Computed values

LAK predicts that a neutral Al interstitial in Al8PAs5Sb2 (Pm) (48-atom cell, from the pure elements) (remark: doubtful: it includes the strain energy of another functional's geometry) has a formation energy of 3.84 eV. DFT-LDA predicts that a neutral tungsten antisite on the selenium site (next to 2 Mo and 1 V) in orthorhombic VMo2WSe8 (Pmm2) (24-atom supercell, referenced to the pure elements) (remark: doubtful: it includes the strain energy of another functional's geometry) has a formation energy of 4.25 eV. r²SCAN gives a neutral titanium antisite on the germanium site (site 2 of 2) in monoclinic TiHfGe2O8 (Cm) (36-atom supercell, referenced to the pure elements) a formation energy of -4.78 eV. r²SCAN gives a neutral In vacancy in wolframite InTaO4 (P2/c) (In-rich) a formation energy of 9.46 eV. r²SCAN+rVV10 gives a neutral vacancy on the yttrium sublattice in rhombohedral Mo6YTe8 (R-3) (Y-rich regime) a formation energy of 2.92 eV. GGA-PBEsol gives a neutral vacancy on the germanium sublattice (site 2 of 7) in triclinic SiGe (P1) (28-site supercell, μ_Ge at the Ge-rich limit) (remark: doubtful: a label or description may not fit the structure that was computed) a formation energy of 2.86 eV. r²SCAN+U predicts that a neutral O vacancy in La3Mn2Sb3O14 (R-3m) (site 18h at 0.15 0.85 0.44, O-rich) has a formation energy of 3.71 eV. r²SCAN predicts that a neutral O vacancy in AlTaO4 (Pbcn) (site 8d at 0.23 0.19 0.08, O-rich) has a formation energy of 7.01 eV. r²SCAN predicts that a neutral Cu interstitial in HfZrCu2Sn4 (P4mm) (32-atom cell, from the pure elements) has a formation energy of 1.00 eV. SevenNet-0 (machine-learned potential) gives a neutral Rh vacancy (site 2 of 2) in NbMnRh6 (P4/mmm) (32-atom cell, from the pure elements) a formation energy of 1.55 eV. r²SCAN gives a neutral vacancy on the titanium sublattice in trigonal InTi2Ba3O9 (P-3m1) (30-atom supercell, referenced to the pure elements) a formation energy of 15.28 eV. r²SCAN+SOC predicts that a neutral silver antisite on the gold site (next to 4 Ag and 8 Au) in tetragonal AgAu4 (I4/mmm) (25-site supercell, μ_Ag at the Ag-rich limit) (remark: doubtful: it includes the strain energy of another functional's geometry) has a formation energy of -0.11 eV. r²SCAN predicts that a neutral vacancy on the platinum sublattice in L12 InPt3 (Pm-3m) (Pt-rich regime) has a formation energy of 1.06 eV.